1. Re₂W₂Cu₃O₁₂ (space group C2/m, monoclinic): r²SCAN net moment per formula unit 0.00 μB
2. Nb₂TaO₅ (space group R-3, rhombohedral): r²SCAN total spin moment 0.00 μB/formula unit